With r²SCAN with HSE06 band edges, we obtain for Si(111) covered by VGe2 a Schottky barrier Φn of 0.50 eV and a Schottky barrier Φp of 0.62 eV.
With DFT-LDA, we obtain for cubic TaNi5 intermetallic [F-43m, cubic] a volume of 11.1 Å³ per atom.
Calculations on monoclinic SbNS [P21/c, monoclinic] with r²SCAN+rVV10 shifted to the HSE06 gap yield a refractive index (589 nm, nearly ⊥ bc plane) of 2.19, a refractive index at 589 nm for light polarized along b of 2.77 and a n (λ = 589 nm, E at 9° to c) of 2.78.
Calculations on cubic Laves phase Rh2Ca with r²SCAN yield a lightness in the CIE L*a*b* color space of 86, a CIELAB a* (+ red, − green) of 1, a b* coordinate in CIELAB colour space of 6 and a C*ab of 6.